{"compound": "HgBeTe2", "space_group": "I-42d, #122", "method": "DFT (r2SCAN)", "heat of formation [eV/atom]": -0.32}
{"compound": "U2Re3Si5", "space_group": "P4/mnc, #128", "method": "DFT (r2SCAN)", "Fermi-level DOS projected onto U 6d orbitals (per eV per U atom)": 0.31, "Fermi-level DOS projected onto U 5f orbitals (per eV per U atom)": 1.52, "Fermi-level DOS projected onto Re 5d orbitals (per eV per Re atom)": 0.62, "Fermi-level DOS projected onto Si 3p orbitals (per eV per Si atom)": 0.10}